Simulation summary

Mo4ThNa4O16 (I4_1/a) | r2SCAN shifted to the HSE06 gap | no(589 nm): 1.93 | index of refraction for c-polarized light (589 nm): 1.92
NH4PbCl3 (R3) | DFT (r2SCAN) | mean net atomic charge of N from Bader analysis: -1.15 e | mean net atomic charge of H from Bader analysis: 0.49 e | mean net atomic charge of Pb from Bader analysis: 1.34 e | mean net atomic charge of Cl from Bader analysis: -0.72 e
LiSbBr4 (P2/m) | r2SCAN+rVV10 | absolute value of the nuclear quadrupole coupling constant of antimony: 140 MHz | max. NQR freq. (Sb): 41.7 MHz
ZnPd4Hf (F-43m) | OFR2 | E_form: -0.4 eV/atom
RuNa3O4 (C2/m) | DFT (r2SCAN) | CBM effective mass: 23.00 m0
ZrLa6O12 (R-3) | DFT (r2SCAN) | O 2p orbital occupancy per atom: 4.7 | occupied O 2p band center relative to the Fermi level: -1.42 eV
Ni2RuSe4 (P-1) | DFT (r2SCAN) | ε2 at 3 eV excluding the intraband (Drude) term: 12 | ε2 at 5 eV excluding the intraband (Drude) term: 5.9
Zr2HfO3 (P-31m) | DFT (r2SCAN) | volumetric mass density: 8.98 g/cc | cohesion energy: 7.12 eV/atom | electronic density of states at the Fermi level N(EF): 0.224 per eV per atom
ScCu2Au (Pmmn) | DFT (r2SCAN) | mean atomic volume: 15 Å^3/atom
SnLiCsCl6 (P312) | hybrid DFT (HSE06) | calculated bandgap: 4.5 eV
NiSe (P63/m) | DFT (LDA) | average DOS within approximately ±0.4 eV of the Fermi level: 0.685 states/eV per atom
WY6O12 (R-3) | DFT (r2SCAN) | stiffness matrix element C15: 6.8 GPa
NaLuPd6O8 (Pm-3) | DFT (r2SCAN) | mean Bader basin volume V_Bader of Na: 8.0 Å^3 | mean Bader basin volume V_Bader of Lu: 11.3 Å^3 | mean Bader basin volume V_Bader of Pd: 14.5 Å^3 | mean Bader basin volume V_Bader of O: 10.4 Å^3
BaMg2Ag4Zn (R-3m) | r2SCAN+SOC | average DOS within approximately ±0.4 eV of the Fermi level: 0.407 states/eV per atom
Mg2PtZn6 (C2/m) | DFT (r2SCAN) | unscreened plasma energy of the conduction electrons: 5.59 eV | minimum principal-axis bare plasma energy ħω_p,min: 4.67 eV | ħω of the lowest plasmon: 12.35 eV | −Re(ε)/Im(ε) at a wavelength of 633 nm: 0.57 | αs (opaque sample): 28 % | luminous transmittance of a 10 nm thick film: 18 %
Cu6AsSe2 (C2/c) | DFT (r2SCAN) | Cu 3d orbital occupancy per atom: 9.7 | occupied Cu 3d band center relative to the Fermi level: -2.76 eV | As 4s orbital occupancy per atom: 1.7 | occupied As 4s band center relative to the Fermi level: -11.82 eV | As 4p orbital occupancy per atom: 4.2 | occupied As 4p band center relative to the Fermi level: -4.02 eV
Mo3WTe2Se6 (P-6m2) | r2SCAN+rVV10 | first-order pressure coefficient of the electronic gap: 59.3 meV/GPa | calculated V(dE_g/dV): -2.24 eV | calculated dE_g^dir/d ln V: -2.24 eV | bulk modulus B: 37.8 GPa
Ag2BaKTe4 (I4mm) | r2SCAN+rVV10 | σ_abs/V for a small spherical nanoparticle in water at λ = 400–700 nm: 19 μm²/μm³ | σ_abs/V for a small spherical nanoparticle in water at λ = 700–1350 nm: 11 μm²/μm³
RhV8 (I4/mmm) | DFT (r2SCAN) | CIELAB lightness L*: 81 | a*: 3 | CIELAB b*: 4 | CIELAB chroma: 5
Heusler SnNi2Sc (Fm-3m) | PBEsol with spin–orbit coupling | r.m.s. band velocity at the Fermi level: 0.37 ×10⁶ m/s | logarithmic average phonon frequency ω_log: 12 meV | Allen–Dynes root-mean-square phonon frequency ω2: 14 meV | product λ⟨ω²⟩ of electron-phonon coupling strength and mean-square phonon energy: 96 meV² | phonon energy at which the cumulative electron-phonon coupling λ(ω) reaches half its total: 11 meV | maximum phonon energy: 32 meV
PbFr2I2Cl2 (I4/mmm) | r2SCAN+rVV10 shifted to the HSE06 gap | no(589 nm): 1.98 | index of refraction for c-polarized light (589 nm): 2.12
NpInCsCl6 (P312) | r2SCAN+U | absolute value of the nuclear quadrupole coupling constant of indium: 37.0 MHz | max. NQR freq. (In): 6.17 MHz | chlorine electric field gradient (Vzz): 4.63 ×10²¹ V/m² | EFG asymmetry parameter η at the Cl site: 0.66 | absolute value of the nuclear quadrupole coupling constant of chlorine: 9.14 MHz | max. NQR freq. (Cl): 4.89 MHz
NaBaBi (P-62m) | r2SCAN with spin–orbit coupling (remark: The undoped crystal's own electrons and holes change the coefficient by 10 μV/K or more up to 10¹⁸ per cm³ at 600 K and up to 10¹⁹ at 900 K, and the second set's often at heavier doping and lower temperature too. Those values, of which some even have their sign reversed, hang on the gap, and on giving electrons and holes the same relaxation time. r2SCAN usually makes a gap too narrow. HSE06 gives these bands a gap of 0.47 eV) | intrinsic thermopower at 300 K: -409 uV/K | intrinsic thermopower at 600 K: -262 uV/K | intrinsic thermopower at 900 K: -212 uV/K
sulvanite NbCu3S4 | r2SCAN+rVV10 | volumetric mass density: 4.25 g/cc | energy relative to the most stable decomposition products: -28 meV atom⁻¹ | cohesion energy: 4.62 eV/atom